| crystal | symmetry | theory | remark | result |
|---|---|---|---|---|
| Ru3IrO8 | C2/m | MACE-MPA-0 (machine-learned potential) | - | volume of the unit cell 263.9 Å³; number of atoms in the cell 24 |
| Sr3Hf2SnO9 | P4/mmm | r²SCAN | - | unit cell volume 205.7 Å³; number of formula units Z 1 |
| Ga2TeSe | P-3m1 | PET-OMAD-S+D3(BJ) (machine-learned potential) | - | unit cell volume 406.5 Å³; number of atoms in the cell 16 |
| Cu2Mo4O13 | P-1 | r²SCAN | - | cell volume 276.4 Å³; number of formula units Z 1 |
| cubic perovskite calcium titanium trioxide | - | revTPSS | - | conventional cell volume (Z = 1) 57.75 Å³ |
| NaLuPd6O8 | Pm-3 | PBE | - | unit cell volume 196.9 Å³; number of formula units Z 1 |
| Co2C | Pnnm | PBE | - | unit cell volume 54.60 Å³; number of formula units Z 2; volume per atom 9.100 Å³ |
| trinickel carbide | P6322 | PET-MAD-S 1.6 (machine-learned potential) | - | unit-cell volume (Z = 2) 76.46 Å³ |
| HgMgS2 | P3m1 | PBE | - | cell volume (4 atoms) 100.0 Å³ |
| elemental sulfur | P3121 | r2SCAN+D4 | - | unit-cell volume 76.05 Å³; number of atoms in the cell 3 |
| Ti2Cu12O | P-3 | r²SCAN | - | cell volume 522.9 Å³; number of atoms in the cell 45; volume per atom 11.62 Å³ |
| Pb5SSe4 | I4/mmm | SCAN | - | unit cell volume 570.5 Å³; number of formula units Z 2 |
| NdRh3Sb2 | C2/m | r²SCAN | - | volume of the unit cell (36 atoms) 708.8 Å³ |
| ScTe | Fm-3m | r²SCAN | - | volume of the unit cell (Z = 4) 204.2 Å³ |
| ZrTi3Se8 | Cmmm | GFN1-xTB (tight binding) | doubtful: it relaxed to a cell whose proportions differ from the given one's by over 8% | cell volume 531.9 Å³; number of formula units Z 2; volume per atom 22.16 Å³ |
| Co3Cu2Al8 | Cmmm | r²SCAN | - | unit cell volume (Z = 2) 366.6 Å³; volume per atom 14.10 Å³ |